Simulation summary

## MnPt$_{2}$Zn$_{8}$ (space group Immm, No. 71)
r²SCAN results
remark: not the ground state
magnetic moment: 3.54 μB/formula unit

## MnV$_{2}$ (space group I4$_{1}$/amd, No. 141)
SCAN results
remark: doubtful; another spin order may be lower
magnetic moment per formula unit: 1.45 μB

## LiScPt$_{2}$ (space group Fm$\bar{3}$m, No. 225)
r²SCAN results
M$_{tot}$: 0.00 μB per formula unit

## LaGdCo$_{6}$B$_{4}$ (space group P6/mmm, No. 191)
WC results
remark: another spin order may be lower
total magnetic moment per formula unit: 6.97 μB

## Sb$_{2}$MnO$_{5}$ (space group Cmc2$_{1}$, No. 36)
r²SCAN results
total spin moment: 0.00 μB per formula unit

## KLaCr2O6 (space group P4/mmm)
PBE results
remark: another spin order may be lower
total spin moment: 4.0 μB/formula unit

## BaVF$_{6}$ (space group R$\bar{3}$m, No. 166)
AM05 results
remark: another spin order may be lower
total magnetic moment: 1.00 μB/formula unit

## YCo2Ni2Sn (space group Cmmm)
SCAN+rVV10 results
remark: another spin order may be lower
net moment per formula unit: 3.97 μB